{"formula": "SrZnO2 (strontium zinc oxide)", "sg": "#166", "xc": "vdW-DF", "elastic stiffness c44 [GPa]": -3.41}
{"formula": "BaMg2LaNi", "sg": "#123", "xc": "SevenNet-l3i5 (machine-learned potential)", "elastic stiffness c44 [GPa]": 7.17, "isotropic Poisson ratio (VRH)": 0.340, "aggregate compressional wave velocity VP [km/s]": 3.425, "speed of sound (shear waves, polycrystal) [km/s]": 1.685, "Debye characteristic temperature from elastic data [K]": 179.2}
{"formula": "Ba3PCl3", "sg": "Pm-3m", "xc": "PBEsol", "elastic stiffness c44 [GPa]": 11.10, "isotropic Poisson ratio (VRH)": 0.268, "aggregate compressional wave velocity VP [km/s]": 3.925, "speed of sound (shear waves, polycrystal) [km/s]": 2.211, "Debye characteristic temperature from elastic data [K]": 222.3}
{"formula": "Si3GeSn2", "sg": "P3m1", "xc": "MACE-MPA-0 (machine-learned potential)", "elastic stiffness c44 [GPa]": 23.90, "isotropic Poisson ratio (VRH)": 0.327, "HV (empirical estimate) [GPa]": 3.993, "aggregate compressional wave velocity VP [km/s]": 4.906, "speed of sound (shear waves, polycrystal) [km/s]": 2.490, "Debye characteristic temperature from elastic data [K]": 282.0}